{"formula": "thallium monochloride", "sg": "Fm3̄m", "case": "+0.75% [001] uniaxial strain", "measured": "unstrained TlCl (Pm-3m): static permittivity = 32.2 (293 K, at 1 to 100 kHz)", "xc": "PBE", "total (electronic + ionic) dielectric constant": 24.7}
{"formula": "NbWMo2", "sg": "Fm-3m", "xc": "PBEsol", "lowest optical phonon frequency at Γ (imaginary shown as negative) [1/cm]": 187.9, "mean free path of electrons at 300 K [nm]": 16.13}
{"formula": "lithium iron fluoride Li₅Fe₃F₁₂", "sg": "P1", "xc": "r²SCAN+U", "remark": "the magnetic order is undecided", "largest atom-resolved magnetic moment [μB]": 4.04, "volume magnetization μ0M [T]": 0.28, "energy advantage of parallel spin alignment over the best alternative arrangement [meV per magnetic atom]": -20}
{"formula": "fcc platinum", "xc": "LDA", "electronic density of states near the Fermi level (within about 0.2 eV) [states/eV per atom]": 1.749, "average Fermi velocity [10⁵ m/s]": 4.436}
{"formula": "GdCo4B4", "sg": "P42/nmc", "xc": "r²SCAN", "largest atom-resolved magnetic moment [μB]": 6.96, "volume magnetization μ0M [T]": 1.28, "absolute spin polarisation at the Fermi level [%]": 63, "energy advantage of parallel spin alignment over the best alternative arrangement [meV per magnetic atom]": 6}
{"formula": "cesium sodium arsenide Cs₂NaAs₇", "sg": "P2₁", "xc": "r²SCAN+rVV10", "net magnetization [μ_B/atom]": 0.00}
{"formula": "zinc-blende cadmium monosulfide", "measured": "band gap = 2.42 eV (sphalerite, 298 K)", "xc": "r²SCAN", "theoretical min. direct gap [eV]": 1.558}
{"formula": "barium copper gallium phosphide BaCuGaP₂", "sg": "I4̄m2", "case": "-0.5% [100] uniaxial strain", "xc": "PBEsol", "volume [Å³/atom]": 19.6}
{"formula": "B2 TiRu", "sg": "Pm-3m", "case": "at 6 GPa", "xc": "PBE", "electronic density of states near the Fermi level (within about 0.2 eV) [states/eV per atom]": 0.268, "average Fermi velocity [10⁵ m/s]": 6.547}
{"formula": "lithium calcium gold phosphide LiCa₂AuP₂", "sg": "Pnma", "xc": "r²SCAN", "net magnetization [μ_B/atom]": 0.00}
{"formula": "MgSe2", "sg": "Pa-3", "case": "on the lattice of MgTe2", "xc": "HSE06@PBE", "theoretical min. direct gap [eV]": 2.402}
{"formula": "Cs₂HF", "sg": "P4/mmm", "xc": "PET-OMAD-S (machine-learned potential)", "Hill shear modulus [GPa]": 9.13, "VRH-averaged elastic modulus E [GPa]": 23.43, "maximum phonon frequency at Γ (simulation cell) [1/cm]": 540.1, "mixing energy relative to CsF and CsH in the Fm3̄m structure [meV/atom]": 1.429, "Hill-averaged Poisson ratio": 0.283, "polycrystalline P-wave velocity [km/s]": 2.655}